First-principles data

compound  theory  shortest interatomic distance across the interface [Å]  interface dipole barrier [eV]
Ag2SeO4(011) with a TaSe3(001) overlayer  r²SCAN+rVV10  2.55  -0.49